[r²SCAN+rVV10] C8H4K2O4 (P21/c): avg. Bader charge (K) = 0.88 e, avg. Bader charge (H) = 0.06 e, avg. Bader charge (C) = 0.41 e, avg. Bader charge (O) = -1.31 e